We ran r2SCAN on MgCuGa in Pnma and found that its plasma frequency is 5.82 eV, its rms Fermi velocity is 8.52 ×10⁵ m/s, its resistivity times mean free path is 13.0 ×10⁻¹⁶ Ω m², its lowest plasma frequency is 5.18 eV, its highest plasma frequency is 6.37 eV and its resistivity times mean free path along best axis is 10.8 ×10⁻¹⁶ Ω m².